With r2SCAN-L, we obtain for KRuS3 (R-3m) a cell volume V (hexagonal axes) of 684.3 Å³ and a number of formula units Z of 6.

With PET-OMat-S (machine-learned potential), we obtain for W3Re (P4/mmm) a unit cell volume (Z = 1) of 63.61 Å³.

With BLYP+D4, we obtain for SiO2 (P1) a volume of the unit cell (Z = 4) of 205.5 Å³ and a volume per atom of 17.13 Å³.

Calculations on TiNiGe2 (Pmn21) with SevenNet-0 (machine-learned potential) (remark: doubtful: it relaxed to a cell whose proportions differ from the given one's by over 8%) yield a unit cell volume (Z = 2) of 118.4 Å³ and a volume per atom of 14.80 Å³.

Calculations on Pt15GeB16 (Cm) with r²SCAN yield a cell volume of 749.4 Å³ and a number of atoms in the cell of 64.

With GGA-PBEsol, we obtain for ordered Cd0.75Zn0.25S0.5Se0.5 (R-3m) a cell volume (hexagonal axes) of 481.6 Å³ and a number of atoms in the cell of 24.

With r²SCAN, we obtain for Sr3Ni4P4 (Immm) a cell volume V of 385.2 Å³, a number of formula units Z of 2 and a volume per atom of 17.51 Å³.

With HSEsol, we obtain for Y5Ag (P4/mmm) a unit-cell volume of 177.7 Å³ and a number of atoms in the cell of 6.